DFT results

compound	space group	functional	unit-cell volume (24 atoms) [Å³]
As3 In4 P1 S4	Cm, no. 8	GGA-PBEsol	504.8